| Compound | Symmetry | Theory | Result |
|---|---|---|---|
| AgCu2LiBa4As4 | #8 | PET-MAD-S 1.6 (machine-learned potential) | unit cell volume 729.9 Å³; number of formula units Z 2; volume per atom 30.41 Å³ |
| Y2O3 | #132 | DFT (r2SCAN) | unit cell volume (10 atoms) 159.5 Å³; volume per atom 15.95 Å³ |
| InTi2ScC | #123 | DFT (r2SCAN) | unit cell volume (Z = 1) 81.40 Å³ |
| CoTiGe | #187 | HSEsol | unit cell volume (3 atoms) 39.88 Å³ |